First-principles data

r2SCAN run on Sr2Al2GeO7 (P21), calculated at 300 K finished: third-order force as a percentage of the second-order force for classical thermal displacements = 16, percentage share of four-phonon interactions in the scattering of heat-conducting phonons = 9, Wigner coherence term as a percentage of total κL = 12
r²SCAN+rVV10 run on Ba2GeSe2S2 (P21/m), calculated at 600 K finished: third-order force as a percentage of the second-order force for classical thermal displacements = 27, percentage share of four-phonon interactions in the scattering of heat-conducting phonons = 16, Wigner coherence term as a percentage of total κL = 21
r²SCAN+U run on Ni2FeAsO6 (R3), calculated at 300 K finished: third-order force as a percentage of the second-order force for classical thermal displacements = 13, percentage share of four-phonon interactions in the scattering of heat-conducting phonons = 4, Wigner coherence term as a percentage of total κL = 2
r²SCAN+U run on magnesium indium vanadium oxide (MgIn2VO6) (P1), calculated at 300 K finished: third-order force as a percentage of the second-order force for classical thermal displacements = 16, percentage share of four-phonon interactions in the scattering of heat-conducting phonons = 5, Wigner coherence term as a percentage of total κL = 5
r²SCAN+rVV10 run on iron indium sulfide (I-42m), calculated at 300 K finished: third-order force as a percentage of the second-order force for classical thermal displacements = 19, percentage share of four-phonon interactions in the scattering of heat-conducting phonons = 11, Wigner coherence term as a percentage of total κL = 1
r2SCAN run on BeZnSn2As4 (I-4), at 600 K finished: third-order force as a percentage of the second-order force for classical thermal displacements = 24, percentage share of four-phonon interactions in the scattering of heat-conducting phonons = 18, Wigner coherence term as a percentage of total κL = 1
r²SCAN+rVV10 run on BaY2Te4 (Pnma), at 600 K finished: third-order force as a percentage of the second-order force for classical thermal displacements = 28, percentage share of four-phonon interactions in the scattering of heat-conducting phonons = 14, Wigner coherence term as a percentage of total κL = 22
r²SCAN+rVV10 run on CdInAsS (R3m), calculated at 300 K finished: third-order force as a percentage of the second-order force for classical thermal displacements = 20, percentage share of four-phonon interactions in the scattering of heat-conducting phonons = 29, Wigner coherence term as a percentage of total κL = 0.00
r2SCAN run on copper niobate (C2), calculated at 300 K finished: third-order force as a percentage of the second-order force for classical thermal displacements = 16, percentage share of four-phonon interactions in the scattering of heat-conducting phonons = 9, Wigner coherence term as a percentage of total κL = 47
r2SCAN run on Sr3SiO5 (P4/ncc), at 600 K finished: third-order force as a percentage of the second-order force for classical thermal displacements = 21, percentage share of four-phonon interactions in the scattering of heat-conducting phonons = 29, Wigner coherence term as a percentage of total κL = 53
r²SCAN+rVV10 run on Mg2HgTe3 (Cc), at 300 K finished: third-order force as a percentage of the second-order force for classical thermal displacements = 25, percentage share of four-phonon interactions in the scattering of heat-conducting phonons = 26
r2SCAN run on lead titanium oxide (Pb3TiO5) (P21), calculated at 300 K finished: third-order force as a percentage of the second-order force for classical thermal displacements = 17, percentage share of four-phonon interactions in the scattering of heat-conducting phonons = 15, Wigner coherence term as a percentage of total κL = 28
r²SCAN+rVV10 run on UP2S7 (Fddd), at 300 K finished: third-order force as a percentage of the second-order force for classical thermal displacements = 16, percentage share of four-phonon interactions in the scattering of heat-conducting phonons = 8, Wigner coherence term as a percentage of total κL = 9
r2SCAN run on Mg3ZnO4 (Pmmm), at 300 K finished: third-order force as a percentage of the second-order force for classical thermal displacements = 13, percentage share of four-phonon interactions in the scattering of heat-conducting phonons = 9, Wigner coherence term as a percentage of total κL = 3
r²SCAN+rVV10 run on orthorhombic palladium diselenide (Pbca), calculated at 600 K finished: third-order force as a percentage of the second-order force for classical thermal displacements = 24, percentage share of four-phonon interactions in the scattering of heat-conducting phonons = 22, Wigner coherence term as a percentage of total κL = 3